Ni₃Mn [R-3m] / r2SCAN / plasma frequency 4.79 eV / rms Fermi velocity 3.88 ×10⁵ m/s / resistivity times mean free path 11.1 ×10⁻¹⁶ Ω m² / lowest plasma frequency 4.09 eV / highest plasma frequency 5.10 eV / resistivity times mean free path along best axis 10.2 ×10⁻¹⁶ Ω m²
Al₇Ag [R-3m] / r2SCAN / plasma frequency 8.79 eV / rms Fermi velocity 12.1 ×10⁵ m/s / resistivity times mean free path 8.22 ×10⁻¹⁶ Ω m² / lowest plasma frequency 8.30 eV / highest plasma frequency 9.02 eV / resistivity times mean free path along best axis 7.71 ×10⁻¹⁶ Ω m²